According to r2SCAN+rVV10, Ba2Sn3Bi4 (P-1) (remark: metallic, and in good metals electrons carry most of the heat) has a B/G of 3.36, a longitudinal speed of sound of 2.55 km/s, a transverse speed of sound of 1.18 km/s, an average elastic wave velocity v_m of 1.33 km/s, a Debye temperature of 120 K and a κ_L,min of 0.25 W/(m·K).

According to r2SCAN+rVV10, monoclinic AsIr2O5 (P2/m) has a mean atomic volume of 12 Å³/atom.

According to r²SCAN, Ag3Ga (Pmmn) has a mean atomic volume of 17 Å³/atom.

According to r2SCAN+D3, monoclinic B3Ba6S12Sb (P2_1/c) has a unit-cell parameter a of 12.899 Å, a b lattice parameter of 21.107 Å, a c of 8.402 Å and an interaxial angle β of 101.69 °.

At the r²SCAN level, tetragonal Ga2SiTi5 (I4/mcm) shows a NN Ga–Ga separation of 2.50 Å, a distance between the nearest titanium and gallium atoms of 2.61 Å and a distance between the nearest titanium and silicon atoms of 2.73 Å.

According to r2SCAN+D3, orthorhombic BaF4Mn (Cmc2_1) (remark: in its own antiferromagnetic order) has a magnetic moment per atom of 0.0 μB per atom.

According to Stillinger-Weber (force field), Cd2Hg3ZnS6 (Cm) has a minimum optical phonon frequency ω_min at the Γ point (imaginary modes negative) of 57.69 cm-1.

According to r²SCAN, monoclinic AgCa2NpO6 (C2/m) has an enthalpy of formation of -2.6 eV/atom.

According to r²SCAN, tetragonal Ca12Sr3Zn (P4/mmm) has a ρλ product along the least favorable axis of 26.5 ×10⁻¹⁶ Ω m².

According to r2SCAN+rVV10, monoclinic H6O16S4Zn (P2_1/c) has an energy above the convex hull of 0.0 meV per atom, a cohesion energy of 4.05 eV/atom and a crystallographic density D_x of 2.67 g cm⁻³.

At the r2SCAN+rVV10 level, TlH2SCl (Pmma) shows an electron effective mass of 0.36 m_e.

According to r²SCAN, orthorhombic CuGa2Mg3 (Pnma) has an EFG tensor eigenvalue V_zz for Cu of 3.29 ×10²¹ V/m², an asymmetry parameter of the electric field gradient at Cu of 0.07, a magnitude of e²qQ/h at the Cu site of 17.5 MHz and a highest-frequency Cu NQR line of 8.76 MHz.

According to r²SCAN, Sc2RhAl (P4/mmm) has an EFG tensor eigenvalue V_zz for Al of -0.07 ×10²¹ V/m², an asymmetry parameter of the electric field gradient at Al of 0.00, a magnitude of e²qQ/h at the Al site of 0.252 MHz and a highest-frequency Al NQR line of 0.076 MHz.

At the r²SCAN level, tetragonal InPt5Sn (P4/mmm) shows an unscreened Drude plasma energy of 4.75 eV, a lowest principal unscreened plasma frequency of 4.46 eV, a first (lowest) plasmon energy of 19.60 eV, a −Re(ε)/Im(ε) at a wavelength of 633 nm of 0.08, an absorptance averaged over the solar spectrum in the opaque limit of 35 % and a T_vis of a 10 nm film of 16 %.

According to r²SCAN, CaLa2YRh (P4/mmm) has a 450 nm reflectance of 46 %, a 550 nm reflectance of 54 %, a 633 nm reflectance of 55 % and a 650 nm reflectance of 56 %.

According to r²SCAN, K2Cu3As4O12 (C2/m) has a C46 of 9.1 GPa.